Compound & System & Functional & Mean in-plane tensile surface stress [N/m] \\
\hline
(3 1 0)-oriented cubic perovskite cesium germanium bromide surface & outermost layer a half layer of Br, subsurface CsGeBr & r2SCAN+rVV10 & -0.1 \\